With BLYP, we obtain for tetragonal Sr₂CuO₂Br₂ (I4/mmm) (remark: it relaxed far from the starting structure) a spin moment of Cu of 0.00 μB.

With DFT (r2SCAN), we obtain for Zn4B6O12S (I-43m) a highest polar longitudinal frequency of 1150 cm-1.